First-principles data

Q: What does r2SCAN give for CsPrSiO<sub>4</sub> (P2<sub>1</sub>/m)?
A: The Si–O nearest-neighbor distance is 1.62 Å, the Pr–O nearest-neighbor distance is 2.40 Å and the Cs–O nearest-neighbor distance is 3.09 Å.

Q: What does r2SCAN give for Sc<sub>3</sub>Rh<sub>7</sub>As<sub>4</sub> (C2/m)?
A: The Rh–As nearest-neighbor distance is 2.35 Å, the Sc–As nearest-neighbor distance is 2.77 Å and the Sc–Rh nearest-neighbor distance is 2.83 Å.

Task: estimate the r2SCAN result for Nb<sub>2</sub>Ir<sub>2</sub>SnSi (Pm).
Answer: Nb–Ir nearest-neighbor distance 2.51 Å, Ir–Si nearest-neighbor distance 2.53 Å and Ir–Sn nearest-neighbor distance 2.64 Å

Task: estimate the r2SCAN result for Fe<sub>3</sub>Ni (P2/m).
Answer: minimum Fe–Fe interatomic distance 2.45 Å and Fe–Ni nearest-neighbor distance 2.46 Å

Task: estimate the r2SCAN result for CaZnSi<sub>2</sub>N<sub>4</sub> (I-4).
Answer: Si–N nearest-neighbor distance 1.74 Å, Zn–N nearest-neighbor distance 2.16 Å and Ca–N nearest-neighbor distance 2.31 Å

Task: estimate the r2SCAN result for ZrS2 (Fd-3m).
Answer: Zr–S nearest-neighbor distance 2.57 Å

Task: estimate the r2SCAN result for Zr<sub>2</sub>Tc (Cmcm).
Answer: Zr–Tc nearest-neighbor distance 2.70 Å

Task: estimate the r2SCAN+rVV10 result for C<sub>10</sub>H<sub>12</sub>N<sub>6</sub>O<sub>2</sub> (P2<sub>1</sub>/c).
Answer: H–O nearest-neighbor distance 0.97 Å, C–H nearest-neighbor distance 1.08 Å, C–N nearest-neighbor distance 1.31 Å and minimum C–C interatomic distance 1.38 Å

Task: estimate the r2SCAN result for La<sub>4</sub>Pd<sub>5</sub>Pt<sub>2</sub> (P2/m).
Answer: minimum Pt–Pt interatomic distance 2.75 Å, Pd–Pt nearest-neighbor distance 2.76 Å, minimum Pd–Pd interatomic distance 2.77 Å and La–Pd nearest-neighbor distance 2.91 Å

Task: estimate the r2SCAN result for RbK2YF6 (P21/c).
Answer: Y–F nearest-neighbor distance 2.16 Å, K–F nearest-neighbor distance 2.62 Å and Rb–F nearest-neighbor distance 2.67 Å

Task: estimate the r2SCAN+U result for Ba<sub>3</sub>Mn<sub>2</sub>TiO<sub>9</sub> (P6<sub>3</sub>/mmc).
Answer: Mn–O nearest-neighbor distance 1.91 Å, Ti–O nearest-neighbor distance 1.99 Å and Ba–O nearest-neighbor distance 2.83 Å

Task: estimate the r2SCAN result for Nb<sub>5</sub>Mo<sub>4</sub>Fe (P4/mmm).
Answer: Nb–Fe nearest-neighbor distance 2.73 Å and Nb–Mo nearest-neighbor distance 2.76 Å

Task: estimate the r2SCAN result for KNa<sub>3</sub>Pa<sub>2</sub>S<sub>6</sub> (C2/m).
Answer: Pa–S nearest-neighbor distance 2.59 Å, Na–S nearest-neighbor distance 2.84 Å and K–S nearest-neighbor distance 3.07 Å

Task: estimate the r2SCAN result for Ti<sub>3</sub>Co<sub>5</sub>P<sub>4</sub> (Pm).
Answer: Co–P nearest-neighbor distance 2.19 Å and Ti–P nearest-neighbor distance 2.47 Å

Q: What does r2SCAN give for MnPt<sub>9</sub>Cu<sub>2</sub> (P4/mmm)?
A: The Pt–Cu nearest-neighbor distance is 2.72 Å, the minimum Pt–Pt interatomic distance is 2.73 Å and the Mn–Pt nearest-neighbor distance is 2.74 Å.

Task: estimate the r2SCAN result for Zr<sub>4</sub>MnCu<sub>3</sub> (P4/mmm).
Answer: Zr–Cu nearest-neighbor distance 2.82 Å and Zr–Mn nearest-neighbor distance 2.90 Å